PET-OMAD-S (machine-learned potential) run on face-centered cubic Au finished: conventional cell volume = 67.75 Å³, number of atoms in the cell = 4, volume per atom = 16.94 Å³
r²SCAN run on Ga2AlN2As (P3m1) finished: unit-cell volume = 86.29 Å³, number of atoms in the cell = 6
r²SCAN run on rhombohedral LuNaSe2 (R-3m) finished: volume of the conventional unit cell (hexagonal axes) = 294.4 Å³, number of formula units Z = 3
r²SCAN run on ScAg3Zn2 (P63/mmc) finished: volume of the unit cell = 206.0 Å³, number of formula units Z = 2
MACE-MPA-0 (machine-learned potential) run on tetragonal Ba2O6SnTi (P4mm) finished: cell volume V (Z = 1) = 140.2 Å³
HSE run on HfO2 (P42/nmc) finished: cell volume = 66.31 Å³, number of formula units Z = 2
r²SCAN run on Fe2O3 (Cm) finished: cell volume (40 atoms) = 439.2 Å³
r2SCAN+SOC run on cubic AlLi2Pt (F-43m) finished: conventional cell volume (Z = 4) = 216.5 Å³, volume per atom = 13.53 Å³
r2SCAN+rVV10 run on Fr2Pt3Te4 (Fmmm) finished: cell volume = 1219 Å³, number of atoms in the cell = 36, volume per atom = 33.86 Å³
GGA-PBEsol run on orthorhombic Ag2SeSnTe2 (Cmc21) finished: unit cell volume = 731.7 Å³, number of formula units Z = 4
GGA-PBEsol run on SrScPt2Ga2 (P-3m1) finished: unit cell volume = 121.0 Å³, number of formula units Z = 1, volume per atom = 20.16 Å³
r²SCAN run on Ba2CuPdO4 (P21/m) finished: cell volume = 270.1 Å³, number of atoms in the cell = 16
GGA-PBEsol run on LiPt2 (Fd-3m) finished: cell volume = 396.4 Å³, number of atoms in the cell = 24, volume per atom = 16.52 Å³
r²SCAN run on rhombohedral La3Rh2 (R-3) finished: unit cell volume (hexagonal axes) = 1191 Å³, number of atoms in the cell = 45
MACE-MPA-0 (machine-learned potential) run on LiNbO3-type MnO3Sn (remark: not the ground state) finished: volume of the conventional unit cell (hexagonal axes) = 372.3 Å³, number of formula units Z = 6
GGA-PBE run on monoclinic Cu5Mn (P2/m) finished: cell volume V (6 atoms) = 74.52 Å³, volume per atom = 12.42 Å³
HSE run on monoclinic Ag4AuSn (Pm) finished: volume of the conventional unit cell (Z = 1) = 112.3 Å³, volume per atom = 18.71 Å³
GGA-PBEsol run on cubic Hf6NZr2 (Fm-3m) finished: volume of the unit cell (36 atoms) = 706.0 Å³
r²SCAN run on tetragonal O5PaRb4 (I4) finished: volume of the unit cell = 425.8 Å³, number of atoms in the cell = 20, volume per atom = 21.29 Å³
GGA-PBE run on Cr6Cu2CN (Fm-3m) finished: volume of the unit cell = 439.3 Å³, number of atoms in the cell = 40
GGA-PBEsol run on monoclinic In6MnZr3 (Pm) finished: unit cell volume = 208.0 Å³, number of atoms in the cell = 10
r²SCAN run on triclinic Cs3La4O21PbTa5 (P1) finished: cell volume V (Z = 2) = 1220 Å³, volume per atom = 17.94 Å³
r²SCAN run on tetragonal CaNi4Si2 (P42/mnm) finished: unit cell volume = 184.7 Å³, number of formula units Z = 2
r²SCAN run on V2PdSi2 (Immm) finished: unit cell volume = 136.3 Å³, number of formula units Z = 2
r²SCAN run on SiGeO4 (P63) finished: volume of the conventional unit cell (12 atoms) = 197.4 Å³, volume per atom = 16.45 Å³
r²SCAN run on orthorhombic Pd5V (Amm2) finished: cell volume V (Z = 2) = 176.4 Å³
GGA-PBE run on hexagonal CMo4N4Ta (P-6m2) finished: cell volume = 103.5 Å³, number of atoms in the cell = 10, volume per atom = 10.35 Å³
r²SCAN run on tetragonal AuPt (P4/mmm) finished: cell volume (Z = 1) = 32.77 Å³
r²SCAN run on rhombohedral Be3ErP3 (R-3) finished: volume of the unit cell (hexagonal axes, Z = 6) = 672.0 Å³, volume per atom = 16.00 Å³
HSE run on Fe2Co3Ge (P-3m1) finished: unit cell volume (Z = 1) = 70.55 Å³
GGA-PBE run on IrRh3Al4 (Im-3m) finished: volume of the conventional unit cell = 217.8 Å³, number of atoms in the cell = 16
LDA run on orthorhombic AlAsInSb (Pmm2) finished: cell volume = 111.0 Å³, number of formula units Z = 1, volume per atom = 27.76 Å³